Calculated properties

TiSn2O4 in P42/mbc, interstitial O, in the growth that favours it most by r²SCAN with HSE06 band edges (remark: further charges may be stable) => formation energy with Fermi level at valence band top (charge 0) 2.02 eV, formation energy with Fermi level at valence band top (charge -2) 4.10 eV